compound & space group & method & interband ε$_2$ at 0.5 eV & interband ε$_2$ at 0.75 eV & interband ε$_2$ at 1 eV & interband ε$_2$ at 1.25 eV & interband ε$_2$ at 1.5 eV & interband ε$_2$ at 2 eV \\
\hline
LaRh$_2$PdB & P4/mmm & DFT (r2SCAN) & 9.4 & 12 & 15 & 19 & 23 & 27 \\